Calculated properties

compound; symmetry; case; functional; result
HfZrCu₂Ge₄; P4mm; -; r2SCAN; "permittivity at 633 nm (ε1) 3.9; permittivity at 633 nm (ε2) 23"
BaCa₃Zn₄Ge₄; C2/m; -0.8% strain applied along the [001] axis; HSE06; calculated band gap 0.00 eV